Computed values

[r2SCAN+rVV10] Ti4CO5 (C2/m): total spin moment = 0.00 μB per formula unit